{"compound": "Mg4STe3", "space_group": "Cm", "system": "(001) in-plane biaxial strain of -2%", "method": "r²SCAN", "static dielectric constant ε_0": 7.2}
{"compound": "alpha-GeSe", "space_group": "Pnma", "method": "HSE06+D3", "remark": "D3 may have made this false", "static dielectric constant ε_0": 20.5}
{"compound": "potassium hexafluororhenate(IV)", "space_group": "P-3m1", "method": "r2SCAN and HSE06", "static dielectric constant ε_0": 6.5}
{"compound": "In3GaS4Te2", "space_group": "Cm", "method": "r²SCAN", "static dielectric constant ε_0": 8.3}
{"compound": "Cs2Cd2OSe2", "space_group": "C2/m", "method": "r2SCAN+D3(BJ)", "static dielectric constant ε_0": 10.6}
{"compound": "Ca8N4S", "space_group": "F-43m", "method": "r²SCAN", "static dielectric constant ε_0": 15.2}
{"compound": "PtSi3As2", "space_group": "P1", "method": "r²SCAN", "static dielectric constant ε_0": 20.7}
{"compound": "Li4Sn2S5O", "space_group": "Cm", "method": "GGA-PBEsol", "remark": "doubtful", "static dielectric constant ε_0": 8.9}
{"compound": "TmCrO4", "space_group": "I4122", "method": "r2SCAN+U and HSE06", "static dielectric constant ε_0": 14.2}
{"compound": "hexagonal antiperovskite Ba3BiN", "method": "r2SCAN and r2SCAN+rVV10", "static dielectric constant ε_0": 32.0}
{"compound": "Ga3AlPAs3", "space_group": "Pmm2", "system": "-3% biaxial strain in the (001) plane", "method": "GGA-PBEsol", "remark": "doubtful", "static dielectric constant ε_0": 13.5}
{"compound": "MgNiF6", "space_group": "R-3", "method": "r2SCAN+U", "static dielectric constant ε_0": 5.3}
{"compound": "C8H8Br2CoN2S2", "space_group": "C2/c", "method": "r2SCAN+rVV10 and HSE06", "static dielectric constant ε_0": 4.8}
{"compound": "Ac2CuSbSe5", "space_group": "Pnma", "method": "r2SCAN+rVV10", "static dielectric constant ε_0": 30.2}
{"compound": "GeTa2O6", "space_group": "Cc", "method": "r²SCAN", "static dielectric constant ε_0": 32.4}
{"compound": "Zn2Fe(PO4)2", "space_group": "P-1", "method": "r2SCAN+U and HSE06", "static dielectric constant ε_0": 7.7}